Compound, Theory, Remark, Result, lab value
"Fddd Sc2S3(001) on a Fd-3m Si(100) substrate, lattice match 2", r2SCAN+rVV10 with HSE06 band edges, -, VBM of Sc2S3 relative to Si -0.958 eV; CBM of Sc2S3 relative to Si -0.142 eV, -
"Fm-3m CsF(110) on an Immm CsS(101) substrate, lattice match 2", r2SCAN+rVV10 with HSE06 band edges, -, VBM of CsF relative to CsS -3.11 eV; CBM of CsF relative to CsS 1.54 eV, -
I222 Ag2BaSnS4(001) on Pnma Ca2Sn(100), r2SCAN+rVV10 with HSE06 band edges, -, VBM of Ag2BaSnS4 relative to Ca2Sn -0.343 eV; CBM of Ag2BaSnS4 relative to Ca2Sn 0.598 eV, -
"I-42d ZnSnAs2(100) on an I-42d ZnGeAs2(100) substrate, lattice match 3", r2SCAN+rVV10, not checked against measurements, VBM of ZnSnAs2 relative to ZnGeAs2 0.00 eV; CBM of ZnSnAs2 relative to ZnGeAs2 -0.32 eV, -
F-43m InP(100) on a Fd-3m Si(100) substrate, r2SCAN+rVV10 with HSE06 band edges, -, VBM of InP relative to Si -0.42 eV; CBM of InP relative to Si -0.15 eV, "the interface of Si with InP: valence band offset 0.57 eV (Si's edge is the higher, (110) face, amorphous Si on InP(110), photoemission), conduction band offset 0.41 eV (in size, (110) face, amorphous Si overlayer, photoemission)"
P-3m1 ZrS2(0001) on an I41/amd HfSiO4(101) substrate, r2SCAN+rVV10 with HSE06 band edges, -, VBM of ZrS2 relative to HfSiO4 -0.151 eV; CBM of ZrS2 relative to HfSiO4 -5.77 eV, -
"P41212 SiO2(001) on a P-1 HfZrO4(001) [baddeleyite (001)] substrate, lattice match 2", r2SCAN+rVV10 with HSE06 band edges, -, VBM of SiO2 relative to HfZrO4 -1.09 eV; CBM of SiO2 relative to HfZrO4 1.10 eV, -
P-43m Cu3VS4(100) on a Pm-3m K3OI(100) substrate, r2SCAN+rVV10 with HSE06 band edges, -, VBM of Cu3VS4 relative to K3OI -0.72 eV; CBM of Cu3VS4 relative to K3OI -1.08 eV, -
P-3m1 TiS2(0001) on a Pm-3m BaSnO3(100) substrate, r2SCAN+rVV10 with HSE06 band edges, -, VBM of TiS2 relative to BaSnO3 0.677 eV; CBM of TiS2 relative to BaSnO3 -1.29 eV, -
I-42d ZnSnAs2(100) on Cmc21 Cs2Se3(010), r2SCAN+rVV10 with HSE06 band edges, -, VBM of ZnSnAs2 relative to Cs2Se3 0.761 eV; CBM of ZnSnAs2 relative to Cs2Se3 -0.234 eV, -
"F-43m SiC(110) on a Fm-3m SrS(100) substrate, lattice match 2", r2SCAN+rVV10 with HSE06 band edges, -, VBM of SiC relative to SrS 0.527 eV; CBM of SiC relative to SrS -0.665 eV, -
"P42/mnm ZnF2(110) on a P4/nmm LaOBr(001) substrate, lattice match 2", r2SCAN+rVV10 with HSE06 band edges, -, VBM of ZnF2 relative to LaOBr -2.09 eV; CBM of ZnF2 relative to LaOBr -0.964 eV, -
I-42d AgGaSe2(101) on a F-43m AgI(110) substrate, r2SCAN+rVV10 with HSE06 band edges, -, VBM of AgGaSe2 relative to AgI -0.14 eV; CBM of AgGaSe2 relative to AgI -1.02 eV, -
Fm-3m RbF(100) on a P63/mmc Al5C3N(0001) substrate, r2SCAN+rVV10 with HSE06 band edges, -, VBM of RbF relative to Al5C3N -5.81 eV; CBM of RbF relative to Al5C3N -0.366 eV, -
Fm-3m PbTe(111) on a P63/mmc MoTe2(0001) substrate, r2SCAN+rVV10 with HSE06 band edges, -, VBM of PbTe relative to MoTe2 0.730 eV, -
Fd-3m Si(110) on Pnma LaRhO3(100), r2SCAN+rVV10 with HSE06 band edges, -, VBM of Si relative to LaRhO3 1.01 eV; CBM of Si relative to LaRhO3 -0.0186 eV, -
I-42m Cu2ZnSiTe4(110) on R-3m NaScO2(10-11), r2SCAN+rVV10 with HSE06 band edges, -, VBM of Cu2ZnSiTe4 relative to NaScO2 2.30 eV; CBM of Cu2ZnSiTe4 relative to NaScO2 -2.61 eV, -
Fd-3m ZnAl2O4(100) on Pm-3m BaSnO3(100), r2SCAN+rVV10 with HSE06 band edges, -, VBM of ZnAl2O4 relative to BaSnO3 -2.14 eV; CBM of ZnAl2O4 relative to BaSnO3 1.32 eV, -
Pn-3m Cu2O(111) on an I41/amd YVO4(110) substrate, r2SCAN+rVV10 with HSE06 band edges, -, VBM of Cu2O relative to YVO4 3.08 eV; CBM of Cu2O relative to YVO4 0.58 eV, -
C2/c Li3TaO4(001) on a Pm-3m KZnF3(100) substrate, r2SCAN+rVV10 with HSE06 band edges, -, VBM of Li3TaO4 relative to KZnF3 0.817 eV; CBM of Li3TaO4 relative to KZnF3 0.596 eV, -
"F-43m SiC(110) on a Pa-3 PtAs2(110) substrate, lattice match 2", r2SCAN+rVV10 with HSE06 band edges, -, VBM of SiC relative to PtAs2 -0.768 eV; CBM of SiC relative to PtAs2 0.741 eV, -
Cmc21 SrBi2Ta2O9(100) on a F-43m GaP(100) substrate, r2SCAN+rVV10 with HSE06 band edges, -, VBM of SrBi2Ta2O9 relative to GaP -2.32 eV; CBM of SrBi2Ta2O9 relative to GaP -0.793 eV, -
Pnma LaInO3(100) on an Ia-3 La2O3(110) substrate, r2SCAN+rVV10 with HSE06 band edges, -, VBM of LaInO3 relative to La2O3 -0.492 eV; CBM of LaInO3 relative to La2O3 -1.05 eV, -
P4/nmm BiOF(001) on Pm-3m Sr3BiN(100), r2SCAN+rVV10 with HSE06 band edges, -, VBM of BiOF relative to Sr3BiN -3.20 eV; CBM of BiOF relative to Sr3BiN 0.278 eV, -
F-43m GaN(110) on an Ia-3 Gd2O3(110) substrate, r2SCAN+rVV10 with HSE06 band edges, 4f levels left out, VBM of GaN relative to Gd2O3 0.900 eV; CBM of GaN relative to Gd2O3 -1.49 eV, "the interface of GaN with Gd2O3: valence band offset 0.55 eV (GaN's edge is the higher, electron-beam evaporated Gd2O3, XPS), conduction band offset 1.45 eV (Gd2O3's edge is the higher, electron-beam evaporated Gd2O3, XPS)"
P-4m2 Ga2AsP(100) [zincblende (110)] on a F-43m ZnS(110) substrate, r2SCAN+rVV10, not checked against measurements, VBM of Ga2AsP relative to ZnS 1.20 eV; CBM of Ga2AsP relative to ZnS -0.11 eV, -
P2/c YTaO4(010) on a Cmcm La3TaO7(110) substrate, r2SCAN+rVV10 with HSE06 band edges, -, VBM of YTaO4 relative to La3TaO7 -2.21 eV; CBM of YTaO4 relative to La3TaO7 -1.51 eV, -
I4/mmm K2MgH4(001) on an I4/mmm SnF4(001) substrate, r2SCAN+rVV10 with HSE06 band edges, -, VBM of K2MgH4 relative to SnF4 4.85 eV; CBM of K2MgH4 relative to SnF4 3.91 eV, -
Pnma YScO3(110) on a Pbcm PbO(100) substrate, r2SCAN+rVV10 with HSE06 band edges, -, VBM of YScO3 relative to PbO -0.61 eV; CBM of YScO3 relative to PbO 2.80 eV, -
I4/mmm Ba2PbO4(001) on a Pm-3m BaZrO3(100) substrate, r2SCAN+rVV10 with HSE06 band edges, -, VBM of Ba2PbO4 relative to BaZrO3 0.153 eV; CBM of Ba2PbO4 relative to BaZrO3 -2.12 eV, -
F-43m AlP(110) on an I-42d CuAlSe2(110) substrate, r2SCAN+rVV10, -, VBM of AlP relative to CuAlSe2 -0.74 eV, -
I41/amd TiO2(112) on a P-4m2 Si3Ge(110) [diamond structure (100)] substrate, r2SCAN+rVV10 with HSE06 band edges, -, VBM of TiO2 relative to Si3Ge -3.48 eV; CBM of TiO2 relative to Si3Ge -0.71 eV, -